Simulation summary

| Compound | Space group | Theory | Remark | Formation energy per atom [eV/atom] |
|---|---|---|---|---|
| lanthanum nickel telluride (La₁₂Ni₆Te) | Im3̄ | DFT (r2SCAN) | - | -0.36 |
| cobalt gallium germanide (Co₂GaGe₂) | P3̄m1 | hybrid DFT (HSE06) | - | 0.02 |
| erbium iron nitride (ErFe₃N₄) | Amm2 | DFT (r2SCAN) | - | -0.55 |
| K2CaHfS4 | P2/m | hybrid DFT (HSE06) | - | -1.80 |
| AgBiO3 | R-3 | r²SCANh | - | -0.62 |
| In₄SbS₈ | F4̄3m | r²SCAN+rVV10 | - | -0.54 |
| La2PS | R-3m | r²SCAN+rVV10 | - | -2.20 |
| Ga₂AlN₂P | P3m1 | revTPSS | doubtful: it includes the strain energy of another functional's geometry | -0.48 |